First-principles data

Rb₃DyHo₂S₆ (C2/m, #12); r2SCAN+rVV10 shifted to the HSE06 gap; RI (λ = 589 nm, ⊥ ab plane): 2.17; refractive index nb at 589 nm: 2.28; refractive index for 589 nm light polarised parallel to the a-axis: 2.28
MnGeTeO₆ (P3̄1c, #163); r2SCAN+U; separation of the two highest valence bands in the VBM spin channel: 0.00 eV
IrO₂(110)–1L-BiOCl interface; r2SCAN+rVV10 (remark: the sheet didn't stay whole); unrelaxed W_sep: 0.838 J/m²; vertical distance between the monolayer and the surface: 1.72 Å; work function Φ of the contact: 5.98 eV; vacuum level shift on adding the 2D layer: -1.04 eV
Pb₂ScPaO₆ (C2/m, #12); r2SCAN shifted to the HSE06 gap+SOC; principal index of refraction at λ = 589 nm with vibration direction 5° from c: 2.43; refractive index nb at 589 nm: 2.45; n(589 nm) nearly ⊥ bc: 2.52